Calculated properties

Calculations on a MgSe0.1875S0.8125/ZnSe heterostructure, coherently strained to (001)-oriented GaAs with HSE06+SOC yield a CBO (second layer relative to the first layer) of -0.482 eV, a VBO (first layer relative to the second layer) of -1.305 eV, a calculated band gap of the first layer of 4.106 eV and a calculated band gap of the second layer of 2.318 eV. With HSE06+SOC, we obtain for a CdTe0.875S0.125/Mg0.25Cd0.75Te heterostructure, coherently strained to (001)-oriented CdTe0.875S0.125 a CBO (second layer relative to the first layer) of 0.427 eV, a VBO (first layer relative to the second layer) of 0.080 eV, a calculated band gap of the first layer of 1.146 eV and a calculated band gap of the second layer of 1.653 eV. Calculations on a MgSe0.8125S0.1875/Mg0.4375Hg0.5625S heterostructure, coherently strained to (001)-oriented Mg0.4375Hg0.5625S with HSE06+SOC yield a CBO (second layer relative to the first layer) of -1.423 eV, a VBO (first layer relative to the second layer) of -0.390 eV, a calculated band gap of the first layer of 3.613 eV and a calculated band gap of the second layer of 1.801 eV. With HSE06+SOC, we obtain for a Ge0.71875Si0.28125/Si heterostructure, coherently strained to (001)-oriented Si0.875Ge0.125 a CBO (second layer relative to the first layer) of -0.337 eV, a VBO (first layer relative to the second layer) of 0.694 eV, a calculated band gap of the first layer of 0.690 eV and a calculated band gap of the second layer of 1.05 eV. Calculations on an Al0.9375In0.0625As/ZnSe heterostructure, coherently strained to (110)-oriented GaAs with HSE06+SOC (remark: this method failed a lab check: barrier for electrons) yield a CBO (second layer relative to the first layer) of -0.174 eV. With HSE06+SOC, we obtain for a GaP0.5As0.5/GaAs heterostructure, coherently strained to (001)-oriented GaP0.5As0.5 a CBO (second layer relative to the first layer) of -0.273 eV, a VBO (first layer relative to the second layer) of -0.324 eV, a calculated band gap of the first layer of 2.00 eV and a calculated band gap of the second layer of 1.41 eV. Calculations on In0.5Ga0.5As/In0.25Al0.5625Ga0.1875As on In0.375Ga0.625As(001) with HSE06+SOC yield a CBO (second layer relative to the first layer) of 0.621 eV, a VBO (first layer relative to the second layer) of 0.311 eV, a calculated band gap of the first layer of 0.708 eV and a calculated band gap of the second layer of 1.64 eV. Calculations on an In0.375Ga0.625As0.6875Sb0.3125/Ga0.5625In0.4375As heterostructure, coherently strained to (001)-oriented InP with HSE06+SOC yield a CBO (second layer relative to the first layer) of -0.142 eV, a VBO (first layer relative to the second layer) of 0.334 eV, a calculated band gap of the first layer of 0.435 eV and a calculated band gap of the second layer of 0.627 eV. With HSE06+SOC, we obtain for an In0.5625Ga0.4375P0.5Sb0.5/GaSb0.875P0.125 heterostructure, coherently strained to (001)-oriented InAs a CBO (second layer relative to the first layer) of 0.181 eV, a VBO (first layer relative to the second layer) of -0.312 eV, a calculated band gap of the first layer of 0.674 eV and a calculated band gap of the second layer of 0.543 eV. Calculations on an In0.1875Al0.3125Ga0.5As/In0.1875Al0.25Ga0.5625As heterostructure, coherently strained to (110)-oriented GaAs with HSE06+SOC yield a CBO (second layer relative to the first layer) of -0.0812 eV, a VBO (first layer relative to the second layer) of -0.0397 eV, a calculated band gap of the first layer of 1.56 eV and a calculated band gap of the second layer of 1.44 eV. Calculations on a Ga0.5Al0.5N/GaN heterostructure, coherently strained to (0001)-oriented Ga0.5Al0.5N with HSE06+SOC yield a CBO (second layer relative to the first layer) of -0.576 eV, a calculated band gap of the first layer of 4.297 eV and a calculated band gap of the second layer of 3.288 eV. Calculations on SrSnO3/KTaO3 on KTaO3(001) with a dielectric-dependent hybrid+SOC (remark: this method failed a lab check: barrier for electrons) yield a CBO (second layer relative to the first layer) of -0.322 eV.